r2SCAN meta-GGA predicts that AlSr<sub>12</sub>Zn<sub>6</sub> [Im-3] has an E<sub>form</sub> of -0.1 eV/atom.